First-principles data

GaIn2Sb3 in I-4m2; DFT-PBE; cell volume V (12 atoms): 411.7 Å³; volume per atom: 34.31 Å³
PbK2Cl8 in C2/m; r2SCAN+rVV10; cell volume V: 707.1 Å³; number of formula units Z: 2